Simulation summary

DFT-PBE run on Al5InP6 in P3m1, trigonal finished: cell volume = 261.2 Å³, number of atoms in the cell = 12
r²SCAN+rVV10 run on Mg2TeS in R3m finished: volume of the conventional unit cell (hexagonal axes) = 330.8 Å³, number of formula units Z = 3, volume per atom = 27.57 Å³
r²SCAN+rVV10 run on C7H8O3 in P2_1/c, monoclinic finished: volume of the unit cell = 600.5 Å³, number of atoms in the cell = 72
DFT-r2SCAN run on AlBAs2 in P-4m2 finished: unit cell volume (8 atoms) = 144.3 Å³
DFT-r2SCAN run on U2MnN3 in Immm, orthorhombic finished: cell volume V = 155.3 Å³, number of atoms in the cell = 12
DFT-PBEsol run on Na2GeBr2Cl2 in Cmmm, orthorhombic finished: cell volume V (14 atoms) = 370.7 Å³, volume per atom = 26.48 Å³
DFT-r2SCAN run on NpAg3Li2S6 in C2/m, monoclinic finished: cell volume V = 453.1 Å³, number of formula units Z = 2, volume per atom = 18.88 Å³
MACE-MPA-0 (machine-learned potential) run on In2CO in P-6m2, hexagonal finished: volume of the unit cell (4 atoms) = 62.76 Å³
r²SCAN+rVV10 run on VMg3O4 in P2/c, monoclinic finished: volume of the conventional unit cell (Z = 2) = 150.0 Å³, volume per atom = 9.377 Å³
DFT-PBEsol run on cubic PbCsF3 finished: volume of the unit cell (5 atoms) = 111.2 Å³, volume per atom = 22.25 Å³
DFT-r2SCAN run on Ga6CuPd5 in Cmmm, orthorhombic finished: unit cell volume (24 atoms) = 345.1 Å³
DFT-r2SCAN run on Ir2SnPb in Amm2 finished: cell volume (Z = 2) = 162.4 Å³, volume per atom = 20.30 Å³
DFT-PBEsol run on Mo2Nb in P-3m1, trigonal finished: volume of the unit cell = 47.88 Å³, number of atoms in the cell = 3, volume per atom = 15.96 Å³
DFT-PBEsol run on Re7Ta3 in P3m1, trigonal finished: unit cell volume = 155.5 Å³, number of atoms in the cell = 10, volume per atom = 15.55 Å³
DFT-r2SCAN run on (NH4)4KMgZn6In2F21 in P1 finished: conventional cell volume = 477.9 Å³, number of formula units Z = 1
DFT-r2SCAN run on Rh5CoMg2B2 in P4/mbm, tetragonal finished: volume of the conventional unit cell = 251.6 Å³, number of atoms in the cell = 20
DFT-HSE06 run on Sn8In2CaSr in C2/m, monoclinic finished: unit cell volume = 690.2 Å³, number of atoms in the cell = 24, volume per atom = 28.76 Å³
PET-MAD-S 1.6 (machine-learned potential) run on Cd6Se3TeS2 in P31m finished: unit cell volume (Z = 1) = 342.9 Å³
DFT-r2SCAN run on CaMg2Pd in Cmcm finished: cell volume V (16 atoms) = 369.3 Å³, volume per atom = 23.08 Å³
PET-OMAD-S (machine-learned potential) run on Y5GeTe4 in I4/m finished: unit cell volume = 544.7 Å³, number of formula units Z = 2
MACE-MPA-0 (machine-learned potential) run on Ta3CdN in Cmcm finished: cell volume = 313.4 Å³, number of formula units Z = 4
vdW-DF-C09 run on YLi2NaP2 in P-3m1, trigonal finished: cell volume V (Z = 1) = 104.5 Å³
r²SCAN+U run on V3MgTl2F12 in C2/m, monoclinic finished: unit cell volume (36 atoms) = 562.7 Å³
MACE-MPA-0 (machine-learned potential) run on La4Zr3O12 in R-3 finished: unit cell volume (hexagonal axes, 57 atoms) = 804.1 Å³
DFT-r2SCAN run on Co2TaScSb2 in Pmn2_1, orthorhombic finished: volume of the conventional unit cell = 213.2 Å³, number of atoms in the cell = 12, volume per atom = 17.77 Å³
DFT-HSE06 run on Mo2Ta in P6_3/mmc, hexagonal finished: cell volume = 201.9 Å³, number of formula units Z = 4
PET-OMat-S (machine-learned potential) run on AlInSbAs in R3m, rhombohedral finished: volume of the unit cell (hexagonal axes) = 716.8 Å³, number of formula units Z = 6
SevenNet-0+D3(BJ) (machine-learned potential) run on MgCdIn4O8 in F-43m finished: unit cell volume = 764.9 Å³, number of formula units Z = 4
DFT (LDA) run on WSi2 in Pnma finished: unit cell volume (12 atoms) = 165.5 Å³
DFT-PBEsol run on rock-salt LiBr in Fm-3m, cubic finished: unit cell volume (8 atoms) = 159.8 Å³
r²SCAN+rVV10 run on Ti2CO2 in Pmmn, orthorhombic finished: volume of the unit cell (10 atoms) = 108.7 Å³
DFT-r2SCAN run on InZnLiCl6 in P-31c, trigonal finished: unit cell volume = 402.1 Å³, number of atoms in the cell = 18